First-principles data

arsenic pentaselenide (space group Fdd2, orthorhombic)
functional: DFT-HSE06
electronic dielectric constant: 5.98
n: 2.45
linear birefringence: 0.211
R (below E_g): 0.176
electronic polarizability α_e: 31.9 Å³ per formula unit
experiment: As2Se5 (amorphous, glass): refractive index = 2.653 (at 5000 nm)

NbMgSc2C (space group P4/mmm, tetragonal)
functional: DFT-r2SCAN
electric field gradient (EFG) V_zz at carbon nuclei: -1.23 ×10²¹ V/m²
EFG asymmetry parameter η at the C site: 0.00